r²SCAN with HSE06 band edges gives F on Se's site in Cu8SiSe6 in Pmn21 (site 2a at 0 0.5 0.61) (remark: By its imaginary polar vibration the perfect crystal would distort at 0 K, and these numbers are for the undistorted form) a (+/-) thermodynamic transition level above the valence band edge of 1.16 eV and a (+/-) thermodynamic transition level below the conduction band edge of 0.14 eV.
r2SCAN predicts that Y-site Nb in melt-quenched amorphous O<sub>60</sub>Y<sub>40</sub> (mean across sites) (remark: the same calculation in HSE06 failed its lab check; a learned potential made the glass) has a (2+/+) thermodynamic transition level above the valence band edge of 2.97 eV, a (+/0) thermodynamic transition level above the valence band edge of 3.55 eV, a (0/-) thermodynamic transition level above the valence band edge of 3.67 eV and a (+/-) thermodynamic transition level above the valence band edge of 3.61 eV.
r²SCAN+rVV10 with HSE06 band edges gives F on Se's site in ZnIn2Te3Se in P1 a (+/-) thermodynamic transition level above the valence band edge of 0.86 eV and a (+/-) thermodynamic transition level below the conduction band edge of 0.78 eV.
HSE06 predicts that a Cd-on-Ag antisite in AgCuCdGeSe<sub>4</sub> in I-4 has a (+/0) thermodynamic transition level above the valence band edge of 0.81 eV and a (+/0) thermodynamic transition level below the conduction band edge of 0.00 eV.
r²SCAN with HSE06 band edges gives a vacant F site in Lu(SeO<sub>3</sub>)F in P2<sub>1</sub>/m (remark: further charges may be stable) a (+/0) thermodynamic transition level above the valence band edge of 4.00 eV and a (+/0) thermodynamic transition level below the conduction band edge of 1.42 eV.
r²SCAN with HSE06 band edges gives Tm on Ca's site in Ba2CaWO6 in I4/m (remark: further charges may be stable; 4f levels left out) a (+/0) thermodynamic transition level above the valence band edge of 3.97 eV and a (+/0) thermodynamic transition level below the conduction band edge of 0.36 eV.
r²SCAN with HSE06 band edges predicts that Na vacancy in Na2LuMoO4(PO4) in Ibca has a (0/-) thermodynamic transition level above the valence band edge of 1.40 eV and a (0/-) thermodynamic transition level below the conduction band edge of 4.31 eV.
HSE06 gives N on F's site in Mg2NF in I41/amd a (+/0) thermodynamic transition level above the valence band edge of 0.28 eV, a (+/0) thermodynamic transition level below the conduction band edge of 3.32 eV, a (0/-) thermodynamic transition level above the valence band edge of 0.99 eV, a (0/-) thermodynamic transition level below the conduction band edge of 2.61 eV, a (-/2-) thermodynamic transition level above the valence band edge of 1.96 eV and a (-/2-) thermodynamic transition level below the conduction band edge of 1.64 eV.
r²SCAN with HSE06 band edges gives interstitial F in LiTiF5 in C2/c a (+/0) thermodynamic transition level above the valence band edge of 1.77 eV, a (+/0) thermodynamic transition level below the conduction band edge of 4.60 eV, a (0/-) thermodynamic transition level above the valence band edge of 2.04 eV and a (0/-) thermodynamic transition level below the conduction band edge of 4.34 eV.
HSE06 gives O-site Cl in BaSr<sub>2</sub>GaO<sub>4</sub>F in I4/mcm (remark: further charges may be stable) a (+/-) thermodynamic transition level above the valence band edge of 4.99 eV and a (+/-) thermodynamic transition level below the conduction band edge of 0.74 eV.
HSE06 predicts that Ba-site K in BaAs<sub>2</sub>O<sub>6</sub> in C2/c (remark: further charges may be stable) has a (0/-) thermodynamic transition level above the valence band edge of 0.83 eV and a (0/-) thermodynamic transition level below the conduction band edge of 4.17 eV.
r²SCAN with HSE06 band edges predicts that O-site F in Ba<sub>2</sub>Mg(BO<sub>3</sub>)<sub>2</sub> in R-3m has a (+/-) thermodynamic transition level above the valence band edge of 4.15 eV and a (+/-) thermodynamic transition level below the conduction band edge of 2.46 eV.
HSE06 predicts that O-site F in Ca<sub>3</sub>SbBO<sub>3</sub> in P6<sub>3</sub>/mmc has a (+/-) thermodynamic transition level above the valence band edge of 2.56 eV and a (+/-) thermodynamic transition level below the conduction band edge of 0.34 eV.
r²SCAN with HSE06 band edges predicts that Sm-site Zr in Sm(SeO<sub>3</sub>)Cl in Pnma (remark: further charges may be stable; 4f levels left out) has a (+/-) thermodynamic transition level above the valence band edge of 3.83 eV and a (+/-) thermodynamic transition level below the conduction band edge of 2.21 eV.
HSE06 predicts that N vacancy in Al5C3N in P63/mmc (remark: further charges may be stable) has a (+/0) thermodynamic transition level above the valence band edge of 2.30 eV and a (+/0) thermodynamic transition level below the conduction band edge of 0.02 eV.
DD-RSH-CAM predicts that N vacancy in Zr3N4 in Pnma (site 4c at 0.01 0.25 0.77) (remark: further charges may be stable) has a (3+/2+) thermodynamic transition level above the valence band edge of 1.19 eV, a (3+/2+) thermodynamic transition level below the conduction band edge of 0.77 eV, a (2+/+) thermodynamic transition level above the valence band edge of 1.46 eV and a (2+/+) thermodynamic transition level below the conduction band edge of 0.51 eV.
r²SCAN+rVV10 with HSE06 band edges predicts that interstitial Pt in PtS2 in R-3m has a (-/2-) thermodynamic transition level above the valence band edge of 1.69 eV and a (-/2-) thermodynamic transition level below the conduction band edge of 0.07 eV.
r²SCAN+rVV10 with HSE06 band edges predicts that a vacant Mg site in MgZnTe<sub>2</sub> in I-42d (remark: further charges may be stable) has a (-/2-) thermodynamic transition level above the valence band edge of 1.13 eV and a (-/2-) thermodynamic transition level below the conduction band edge of 1.66 eV.
r²SCAN with HSE06 band edges gives K on Ba's site in double perovskite Ba2YSbO6 in Fm-3m (remark: further charges may be stable) a (0/-) thermodynamic transition level above the valence band edge of 0.61 eV and a (0/-) thermodynamic transition level below the conduction band edge of 5.12 eV.
r²SCAN with HSE06 band edges predicts that a vacant K site in tetragonal KHF<sub>2</sub> (remark: further charges may be stable) has a (0/-) thermodynamic transition level above the valence band edge of 3.03 eV and a (0/-) thermodynamic transition level below the conduction band edge of 6.37 eV.
HSE06 gives P-site C in InAl<sub>3</sub>P<sub>4</sub> in P-43m a (0/-) thermodynamic transition level above the valence band edge of 0.14 eV and a (0/-) thermodynamic transition level below the conduction band edge of 2.27 eV.
DD-RSH-CAM gives Al on Be's site in MgBeSi2P4 in I-4 a (+/0) thermodynamic transition level above the valence band edge of 2.04 eV and a (+/0) thermodynamic transition level below the conduction band edge of 0.05 eV.
r²SCAN with HSE06 band edges gives Zn-site Al in BaSrZn<sub>2</sub>O<sub>2</sub>Se<sub>2</sub> in P3m1 (on the 1c lattice site with fractional coordinates 2/3, 1/3, 0.77) a (+/0) thermodynamic transition level above the valence band edge of 3.11 eV and a (+/0) thermodynamic transition level below the conduction band edge of 0.03 eV.
HSE06 predicts that S on C's site next to Si on C's site in C in Fd-3m has a (2+/+) thermodynamic transition level above the valence band edge of 2.53 eV, a (2+/+) thermodynamic transition level below the conduction band edge of 2.78 eV, a (+/0) thermodynamic transition level above the valence band edge of 3.37 eV, a (+/0) thermodynamic transition level below the conduction band edge of 1.93 eV, a (0/-) thermodynamic transition level above the valence band edge of 5.02 eV and a (0/-) thermodynamic transition level below the conduction band edge of 0.28 eV.